Computed values

1. BaCu6O4 (Pnna), temperature: 300: r2SCAN+U maximum directional κ_L at 300 K from the r2SCAN+U phonon Boltzmann transport equation 1.11 W/(m·K), r2SCAN+U BTE mean phonon thermal conductivity at 300 K neglecting phonon-isotope scattering 0.97 W/(m·K), four-phonon contribution to the total scattering rate of heat-carrying phonons at 300 K (BTE, r2SCAN+U) 16.6 %, phonon mean free path at 50% cumulative lattice thermal conductivity at 300 K (BTE, r2SCAN+U) 14.4 nm, BTE-calculated LTC along the a axis at 300 K using r2SCAN+U 0.77 W/(m·K), b-axis lattice thermal conductivity κ_l at T = 300 K from Boltzmann transport theory at the r²SCAN+U level 1.11 W/(m·K)
2. Ba3Mg3Zn8 (Immm): r2SCAN ⟨V_Bader⟩(Ba) 27.3 Å3, ⟨V_Bader⟩(Mg) 14.1 Å3, ⟨V_Bader⟩(Zn) 26.1 Å3
3. cobalt sulfarsenide (CoAsS) (Pmn2₁), arsenic vacancy, optimal growth conditions for forming the defect: r2SCAN with HSE06 band edges (remark: further charges may be stable) formation energy at the VBM for charge state -2 2.60 eV
4. PtCuGa₄ (P4/mmm): r2SCAN, from the Fermi surface average plasma frequency ω_p 7.58 eV